Computed values

Compound, Symmetry, System, Functional, Result
Cs4HgP2S8, P-1, -, r²SCAN+rVV10, mean Bader atomic volume of cesium 37.3 Å³; mean Bader atomic volume of mercury 26.9 Å³; mean Bader atomic volume of phosphorus 10.2 Å³; mean Bader atomic volume of sulfur 32.7 Å³
In6Al7, R-3m, -, DFT (r2SCAN), ρλ product along the least favorable axis 8.29 ×10⁻¹⁶ Ω m²
CrCo₂Ni₉, "P4/mmm, #123", -, r²SCAN+SOC, net spin magnetization 1.15 T
BaAuBiSe₃, "P2₁/m, #11", -, PET-MAD-S 1.6 (machine-learned potential), enthalpy of formation -0.98 eV per atom
Cu₂CdSnTe₃S, "Cm, #8", CB electrons, HSE06+SOC, Seebeck coefficient α for a doping density of 1e+18/cm³ at 900 K -331 μV K⁻¹; Seebeck coefficient α for a doping density of 1e+19/cm³ at 900 K -299 μV K⁻¹; Seebeck coefficient α for a doping density of 1e+20/cm³ at 900 K -140 μV K⁻¹
Ti₂Pd₃NiGe₃, "Amm2, #38", "(001) biaxial strain, ε = -0.75%", DFT (r2SCAN), distance from Ni to its farthest first-shell neighbor 2.526 Å; (001) out-of-plane strain 0.743 %
CrMoS₄, "P-6m2, #187", 300 K, r²SCAN+rVV10, "lattice thermal conductivity κ_L in the a direction 79 W m⁻¹ K⁻¹; phonon thermal conductivity along b 79 W m⁻¹ K⁻¹; κ_L,c 2.2 W m⁻¹ K⁻¹"
La₂CuAs₃O, "Pnma, #62", -, hybrid DFT (HSE06), calculated VBM–CBM gap 0.00 eV
Rb₂SrP₂O₇, "C2/c, #15", -, DFT (r2SCAN), B_0 46 GPa
Co3NiSb12, R-3, -, DFT (r2SCAN), "volume dependence of the magnetic moment, ∂ln m/∂ln V 8.61; inverse volume compressibility 87.4 GPa"
HgGa4As4Se, R3m, -, "r²SCAN+rVV10, harmonic", "min. optical phonon freq. at Γ (DFT-r2SCAN, neg. if imag.) 22 1/cm; r2SCAN maximum zone-center phonon frequency without the nonanalytic correction 277 1/cm; lowest cell-doubling phonon frequency (r2SCAN, negative if imaginary) 10 1/cm; largest-magnitude imaginary frequency in the r2SCAN phonon spectrum (shown as negative, 0 if none) 0 1/cm; highest phonon frequency calculated with r2SCAN 284 1/cm; centre of gravity of the r²SCAN vibrational density of states 166 1/cm"
Mo₃Al₂Ge₄, "C2, #5", -, DFT (r2SCAN), ρλ product along the least favorable axis 32.7 ×10⁻¹⁶ Ω m²